a-N38Si62 (ρ = 2.332 g/cm³)
functional: r²SCAN+rVV10
remark: a learned potential made the glass; this method failed its lab check; its conductivities tend to be low
vibrational thermal conductivity at 100 K in the Allen–Feldman model: 0.406 W/mK
vibrational thermal conductivity at 150 K in the Allen–Feldman model: 0.594 W/mK
vibrational thermal conductivity at 200 K in the Allen–Feldman model: 0.720 W/mK
vibrational thermal conductivity at 250 K in the Allen–Feldman model: 0.804 W/mK
vibrational thermal conductivity at 400 K in the Allen–Feldman model: 0.934 W/mK
vibrational thermal conductivity at 500 K in the Allen–Feldman model: 0.973 W/mK

a-Si0.59C0.07H0.34 (ρ = 2.000 g/cm³)
functional: r²SCAN+rVV10
remark: a learned potential made the glass; the alloy has partly unmixed; this method failed its lab check; its conductivities tend to be low
vibrational thermal conductivity at 100 K in the Allen–Feldman model: 0.337 W/mK
vibrational thermal conductivity at 150 K in the Allen–Feldman model: 0.429 W/mK
vibrational thermal conductivity at 200 K in the Allen–Feldman model: 0.482 W/mK
vibrational thermal conductivity at 250 K in the Allen–Feldman model: 0.513 W/mK
vibrational thermal conductivity at 400 K in the Allen–Feldman model: 0.557 W/mK
vibrational thermal conductivity at 500 K in the Allen–Feldman model: 0.568 W/mK

a-HfO2-La2O3-Ta2O5 (molar ratio 94.7:2.6:2.6)
functional: r²SCAN+rVV10
remark: a learned potential made the glass; this method failed its lab check; its conductivities tend to be low
vibrational thermal conductivity at 100 K in the Allen–Feldman model: 0.409 W/mK
vibrational thermal conductivity at 150 K in the Allen–Feldman model: 0.561 W/mK
vibrational thermal conductivity at 200 K in the Allen–Feldman model: 0.678 W/mK
vibrational thermal conductivity at 250 K in the Allen–Feldman model: 0.764 W/mK
vibrational thermal conductivity at 400 K in the Allen–Feldman model: 0.903 W/mK
vibrational thermal conductivity at 500 K in the Allen–Feldman model: 0.946 W/mK

a-S39Ge37Sb24
functional: r²SCAN+rVV10
remark: a learned potential made the glass; this method failed its lab check; its conductivities tend to be low
vibrational thermal conductivity at 100 K in the Allen–Feldman model: 0.168 W/mK
vibrational thermal conductivity at 150 K in the Allen–Feldman model: 0.182 W/mK
vibrational thermal conductivity at 200 K in the Allen–Feldman model: 0.188 W/mK
vibrational thermal conductivity at 250 K in the Allen–Feldman model: 0.192 W/mK
vibrational thermal conductivity at 400 K in the Allen–Feldman model: 0.196 W/mK
vibrational thermal conductivity at 500 K in the Allen–Feldman model: 0.197 W/mK

a-Si0.69N0.16H0.15 (ρ = 2.211 g/cm³)
functional: r²SCAN+rVV10
remark: a learned potential made the glass; this method failed its lab check; its conductivities tend to be low
vibrational thermal conductivity at 100 K in the Allen–Feldman model: 0.370 W/mK
vibrational thermal conductivity at 150 K in the Allen–Feldman model: 0.494 W/mK
vibrational thermal conductivity at 200 K in the Allen–Feldman model: 0.567 W/mK
vibrational thermal conductivity at 250 K in the Allen–Feldman model: 0.611 W/mK
vibrational thermal conductivity at 400 K in the Allen–Feldman model: 0.672 W/mK
vibrational thermal conductivity at 500 K in the Allen–Feldman model: 0.689 W/mK

a-Ta2O5-GeO2-ZnO-Al2O3 (molar ratio 43.3:37.3:13.4:6)
functional: r²SCAN+rVV10
remark: a learned potential made the glass; this method failed its lab check; its conductivities tend to be low
vibrational thermal conductivity at 600 K in the Allen–Feldman model: 0.769 W/mK

amorphous Ge25S75
functional: r²SCAN+rVV10
remark: a learned potential made the glass; this method failed its lab check; its conductivities tend to be low
vibrational thermal conductivity at 100 K in the Allen–Feldman model: 0.142 W/mK
vibrational thermal conductivity at 150 K in the Allen–Feldman model: 0.159 W/mK
vibrational thermal conductivity at 200 K in the Allen–Feldman model: 0.169 W/mK
vibrational thermal conductivity at 250 K in the Allen–Feldman model: 0.175 W/mK
vibrational thermal conductivity at 400 K in the Allen–Feldman model: 0.182 W/mK
vibrational thermal conductivity at 500 K in the Allen–Feldman model: 0.184 W/mK

a-ZnO-Ga2O3-ZrO2 (molar ratio 64:16.3:19.8)
functional: r²SCAN+rVV10
remark: a learned potential made the glass; this method failed its lab check; its conductivities tend to be low
vibrational thermal conductivity at 100 K in the Allen–Feldman model: 0.474 W/mK
vibrational thermal conductivity at 150 K in the Allen–Feldman model: 0.624 W/mK
vibrational thermal conductivity at 200 K in the Allen–Feldman model: 0.725 W/mK
vibrational thermal conductivity at 250 K in the Allen–Feldman model: 0.795 W/mK
vibrational thermal conductivity at 400 K in the Allen–Feldman model: 0.902 W/mK
vibrational thermal conductivity at 500 K in the Allen–Feldman model: 0.934 W/mK

a-HfO2-SrO-TiO2 (molar ratio 60:33:7)
functional: r²SCAN+rVV10
remark: a learned potential made the glass; this method failed its lab check; its conductivities tend to be low
vibrational thermal conductivity at 100 K in the Allen–Feldman model: 0.379 W/mK
vibrational thermal conductivity at 150 K in the Allen–Feldman model: 0.501 W/mK
vibrational thermal conductivity at 200 K in the Allen–Feldman model: 0.590 W/mK
vibrational thermal conductivity at 250 K in the Allen–Feldman model: 0.652 W/mK
vibrational thermal conductivity at 400 K in the Allen–Feldman model: 0.751 W/mK
vibrational thermal conductivity at 500 K in the Allen–Feldman model: 0.782 W/mK

amorphous Ti57Nb43 oxide
functional: r²SCAN+rVV10
remark: a learned potential made the glass; this method failed its lab check; its conductivities tend to be low
vibrational thermal conductivity at 600 K in the Allen–Feldman model: 1.14 W/mK

a-SiO2-Al2O3-TeO2 (molar ratio 30.2:11.7:58.1)
functional: r²SCAN+rVV10
remark: a learned potential made the glass; this method failed its lab check; its conductivities tend to be low
vibrational thermal conductivity at 100 K in the Allen–Feldman model: 0.303 W/mK
vibrational thermal conductivity at 150 K in the Allen–Feldman model: 0.394 W/mK
vibrational thermal conductivity at 200 K in the Allen–Feldman model: 0.456 W/mK
vibrational thermal conductivity at 250 K in the Allen–Feldman model: 0.500 W/mK
vibrational thermal conductivity at 400 K in the Allen–Feldman model: 0.575 W/mK
vibrational thermal conductivity at 500 K in the Allen–Feldman model: 0.600 W/mK

amorphous Ta46Ti38Ge16 oxide
functional: r²SCAN+rVV10
remark: a learned potential made the glass; this method failed its lab check; its conductivities tend to be low
vibrational thermal conductivity at 100 K in the Allen–Feldman model: 0.371 W/mK
vibrational thermal conductivity at 150 K in the Allen–Feldman model: 0.513 W/mK
vibrational thermal conductivity at 200 K in the Allen–Feldman model: 0.616 W/mK
vibrational thermal conductivity at 250 K in the Allen–Feldman model: 0.694 W/mK
vibrational thermal conductivity at 400 K in the Allen–Feldman model: 0.829 W/mK
vibrational thermal conductivity at 500 K in the Allen–Feldman model: 0.875 W/mK

a-Te50Se45As5
functional: r²SCAN+rVV10
remark: a learned potential made the glass; this method failed its lab check; its conductivities tend to be low
vibrational thermal conductivity at 600 K in the Allen–Feldman model: 0.142 W/mK

amorphous Si39Se50Te11
functional: r²SCAN+rVV10
remark: a learned potential made the glass; this method failed its lab check; its conductivities tend to be low
vibrational thermal conductivity at 100 K in the Allen–Feldman model: 0.126 W/mK
vibrational thermal conductivity at 150 K in the Allen–Feldman model: 0.140 W/mK
vibrational thermal conductivity at 200 K in the Allen–Feldman model: 0.148 W/mK
vibrational thermal conductivity at 250 K in the Allen–Feldman model: 0.153 W/mK
vibrational thermal conductivity at 400 K in the Allen–Feldman model: 0.160 W/mK
vibrational thermal conductivity at 500 K in the Allen–Feldman model: 0.162 W/mK

a-ZrO2-Y2O3-TiO2 (molar ratio 71.5:21.2:7.3)
functional: r²SCAN+rVV10
remark: a learned potential made the glass; this method failed its lab check; its conductivities tend to be low
vibrational thermal conductivity at 100 K in the Allen–Feldman model: 0.497 W/mK
vibrational thermal conductivity at 150 K in the Allen–Feldman model: 0.702 W/mK
vibrational thermal conductivity at 200 K in the Allen–Feldman model: 0.845 W/mK
vibrational thermal conductivity at 250 K in the Allen–Feldman model: 0.942 W/mK
vibrational thermal conductivity at 400 K in the Allen–Feldman model: 1.09 W/mK
vibrational thermal conductivity at 500 K in the Allen–Feldman model: 1.13 W/mK

amorphous N55Si45 at 2.443 g/cm³
functional: r²SCAN+rVV10
remark: a learned potential made the glass; this method failed its lab check; its conductivities tend to be low
vibrational thermal conductivity at 600 K in the Allen–Feldman model: 1.34 W/mK

amorphous Si46Te31S23
functional: r²SCAN+rVV10
remark: a learned potential made the glass; this method failed its lab check; its conductivities tend to be low
vibrational thermal conductivity at 600 K in the Allen–Feldman model: 0.181 W/mK

a-B0.48C0.37H0.15 (ρ = 2.484 g/cm³)
functional: r²SCAN+rVV10
remark: a learned potential made the glass; the glass is under strong stress; this method failed its lab check; its conductivities tend to be low
vibrational thermal conductivity at 600 K in the Allen–Feldman model: 2.33 W/mK

a-Al2O3-BaO-La2O3-SiO2 (molar ratio 24.6:43.5:20.3:11.6)
functional: r²SCAN+rVV10
remark: a learned potential made the glass; this method failed its lab check; its conductivities tend to be low
vibrational thermal conductivity at 100 K in the Allen–Feldman model: 0.341 W/mK
vibrational thermal conductivity at 150 K in the Allen–Feldman model: 0.443 W/mK
vibrational thermal conductivity at 200 K in the Allen–Feldman model: 0.512 W/mK
vibrational thermal conductivity at 250 K in the Allen–Feldman model: 0.557 W/mK
vibrational thermal conductivity at 400 K in the Allen–Feldman model: 0.627 W/mK
vibrational thermal conductivity at 500 K in the Allen–Feldman model: 0.648 W/mK

a-Se50Sb35Ag15
functional: r²SCAN+rVV10
remark: a learned potential made the glass; this method failed its lab check; its conductivities tend to be low
vibrational thermal conductivity at 100 K in the Allen–Feldman model: 0.165 W/mK
vibrational thermal conductivity at 150 K in the Allen–Feldman model: 0.176 W/mK
vibrational thermal conductivity at 200 K in the Allen–Feldman model: 0.180 W/mK
vibrational thermal conductivity at 250 K in the Allen–Feldman model: 0.182 W/mK
vibrational thermal conductivity at 400 K in the Allen–Feldman model: 0.184 W/mK
vibrational thermal conductivity at 500 K in the Allen–Feldman model: 0.185 W/mK

amorphous Al56Si44 oxynitride with 29% N
functional: r²SCAN+rVV10
remark: a learned potential made the glass; this method failed its lab check; its conductivities tend to be low
vibrational thermal conductivity at 100 K in the Allen–Feldman model: 0.503 W/mK
vibrational thermal conductivity at 150 K in the Allen–Feldman model: 0.783 W/mK
vibrational thermal conductivity at 200 K in the Allen–Feldman model: 0.995 W/mK
vibrational thermal conductivity at 250 K in the Allen–Feldman model: 1.15 W/mK
vibrational thermal conductivity at 400 K in the Allen–Feldman model: 1.42 W/mK
vibrational thermal conductivity at 500 K in the Allen–Feldman model: 1.51 W/mK

a-Te73Sb14Ge13
functional: r²SCAN+rVV10
remark: a learned potential made the glass; this method failed its lab check; its conductivities tend to be low
vibrational thermal conductivity at 100 K in the Allen–Feldman model: 0.143 W/mK
vibrational thermal conductivity at 150 K in the Allen–Feldman model: 0.149 W/mK
vibrational thermal conductivity at 200 K in the Allen–Feldman model: 0.151 W/mK
vibrational thermal conductivity at 250 K in the Allen–Feldman model: 0.152 W/mK
vibrational thermal conductivity at 400 K in the Allen–Feldman model: 0.153 W/mK
vibrational thermal conductivity at 500 K in the Allen–Feldman model: 0.153 W/mK

a-HfO2-Al2O3 (molar ratio 95.8:4.2)
functional: r²SCAN+rVV10
remark: a learned potential made the glass; this method failed its lab check; its conductivities tend to be low
vibrational thermal conductivity at 600 K in the Allen–Feldman model: 0.995 W/mK

amorphous Al65Ca19Si16 oxynitride with 38% N
functional: r²SCAN+rVV10
remark: a learned potential made the glass; this method failed its lab check; its conductivities tend to be low
vibrational thermal conductivity at 600 K in the Allen–Feldman model: 1.45 W/mK